DFT results

| formula | symmetry | theory | reflectance at 633 nm [%] | reflectivity difference ΔR between polarisations at λ = 633 nm [points] |
|---|---|---|---|---|
| Na2SnBi intermetallic | P4/mmm | r2SCAN+rVV10 | 68 | 85 |